Crystal	Space group	Functional	Result
GaAlTe3	Cmc2_1	DFT-LDA	volume of the unit cell 565.2 Å³; number of atoms in the cell 20
ScTi5	P-62m	HSE	unit cell volume 109.3 Å³; number of formula units Z 1
PrCoC2	Cc	r²SCAN	volume of the conventional unit cell 210.7 Å³; number of atoms in the cell 16
D019 Ni3Sn	-	DFT-LDA	volume of the unit cell (8 atoms) 96.44 Å³
LaFe3	P6_3/mmc	GGA-PBE	cell volume (Z = 2) 146.0 Å³
Nb2AsP	Imm2	LAK	conventional cell volume 139.3 Å³; number of formula units Z 2
Mn3FeIr12	Im-3m	GGA-PBEsol	volume of the conventional unit cell (Z = 2) 429.8 Å³
MgTiCdGa	Pmmm	rMS-RPBEl	cell volume (Z = 1) 72.41 Å³; volume per atom 18.10 Å³
Sr10Cu5W2Mo3O30	P-1	r²SCAN	cell volume 618.0 Å³; number of formula units Z 1
AcNiIrInGa	P4/nmm	r²SCAN	volume of the unit cell 203.0 Å³; number of formula units Z 2; volume per atom 20.30 Å³
SrNi3O4	Pm-3n	OFR2	unit cell volume 167.8 Å³; number of atoms in the cell 16
HfTiNi2Ge2	R3m	PET-OMat-S (machine-learned potential)	volume of the unit cell (hexagonal axes) 286.5 Å³; number of formula units Z 3